Computed values

Crystal & Space group & Method & Result \\
\hline
CaCo2Mn4O12 & C2 & r²SCAN+U+rVV10 & μ0M 0.68 T \\
Ag3F8Te & C222 & r2SCAN & μ0M 0.052 T; spin polarisation at the Fermi level -96 % \\